First-principles data

| formula | space group | system | theory | volume [Å³ per atom] |
|---|---|---|---|---|
| C2F4 (tetrafluoroethylene) | P21/c | external pressure of 2 GPa | PET-MAD-S 1.6+D3(BJ) (machine-learned potential) | 11 |